First-principles data

| formula | space group | case | theory | remark | result |
|---|---|---|---|---|---|
| amorphous Sn$_{33.33}$O$_{66.67}$ | - | point defect Ta$_{\mathrm{Sn}}$, mean across sites | DFT-HSE06 | this method failed its lab check; a learned potential made the glass; only 1 of 6 sites gave a value | charge-state transition level (1+/0) referenced to the VBM 2.79 eV; donor ionization energy (1+/0) -0.49 eV; acceptor ionization energy (0/1-) 2.76 eV; charge-state transition level (0/1-) under the CBM -0.47 eV; charge-state transition level (1+/1-) referenced to the VBM 2.78 eV; charge-state transition level (1+/1-) under the CBM -0.48 eV |
| monoclinic ZrO$_{2}$ | - | Mg$_{\mathrm{Zr}}$-La$_{\mathrm{Zr}}$ associate | DFT-HSE06 | the host may rearrange around La_Zr–Mg_Zr(-1) | charge-state transition level (1-/3-) referenced to the VBM 1.84 eV; charge-state transition level (1-/3-) under the CBM 3.36 eV |
| TiSi$_{2}$O$_{6}$ | C2/c, monoclinic | point defect P$_{\mathrm{Si}}$ | DFT-HSE06 | - | charge-state transition level (1+/0) referenced to the VBM 4.01 eV; donor ionization energy (1+/0) 1.20 eV |
| 1T-ZrS$_{2}$ | P$\bar{3}$m1, trigonal | point defect H$_{\mathrm{i}}$ | DFT-HSE06 | - | charge-state transition level (1+/0) referenced to the VBM 1.66 eV; donor ionization energy (1+/0) 0.02 eV |